Computed values

Task: estimate the r2SCAN meta-GGA result for a random substitutional alloy of Si0.967W0.033C (F-43m).
Answer: E_mix 47.7 meV/atom, regular-solution interaction parameter 2.963 eV per shared site, total spin moment per atom 0.03 μB per atom, calculated density 3.59 g/cc and volume expansion relative to Vegard's rule 0.5 %

Task: estimate the r2SCAN meta-GGA result for a random substitutional alloy of Mo0.5Cr0.5P4 (C2/c).
Answer: E_mix 17.0 meV/atom, regular-solution interaction parameter 0.339 eV per shared site, total spin moment per atom 0.00 μB per atom, calculated density 4.15 g/cc and volume expansion relative to Vegard's rule -0.5 %